1. scheelite-type KOsO4, transition: Néel: r²SCAN linear response, Monte Carlo Néel temperature by linear response 29 K
2. LuHgSn in F-43m: LDA elastic constant C44 1.93 GPa, Poisson's ratio (Hill average) 0.482, longitudinal speed of sound in a polycrystal 2.601 km/s, transverse speed of sound in a polycrystal 0.485 km/s, elastic Debye temperature 56.41 K